Simulation summary

| Crystal | Space group | Method | DOS at the Fermi level [per eV per atom] |
|---|---|---|---|
| orthorhombic AuZn2 | Cmcm | r2SCAN | 0.25 |
| monoclinic K3CaPu2O6 | C2/m | r2SCAN+U | 0.31 |